DFT results

orthorhombic Ba₃ZrTiSnO₉ [Amm2, orthorhombic] by SevenNet-0 (machine-learned potential) -> unit cell volume (30 atoms) 432.3 Å³, volume per atom 14.41 Å³
monoclinic La₂Fe₂SiGe₃ [Pm, monoclinic] by PBEsol -> unit cell volume 146.7 Å³, number of atoms in the cell 8, volume per atom 18.33 Å³
tetragonal Ba₂CoNiSe₄ [P4mm, tetragonal] by PBEsol -> unit cell volume 186.8 Å³, number of atoms in the cell 8
ScCu2InO4 [P-3m1] by WC -> conventional cell volume (Z = 1) 105.8 Å³
trigonal Pt₃Ag₂ [P3̄m1, trigonal] by HSE06 -> unit cell volume (Z = 1) 79.43 Å³
monoclinic Na₃Mn₂SbO₆ [C2/m, monoclinic] by PBE+U -> unit-cell volume 293.0 Å³, number of formula units Z 2
tetragonal NaHoIn₆ [P4/mmm, tetragonal] by r2SCAN -> cell volume V 392.8 Å³, number of atoms in the cell 16
BaYAuTe3 [Cmcm] by MACE-MPA-0 (machine-learned potential) -> cell volume V 776.5 Å³, number of formula units Z 4